* AlB2-type TaB₂: PBEsol volume of the unit cell 27.15 Å³, number of formula units Z 1, volume per atom 9.050 Å³
* BaSP₂O₈ (space group #12): AM05 volume of the unit cell 320.5 Å³, number of formula units Z 2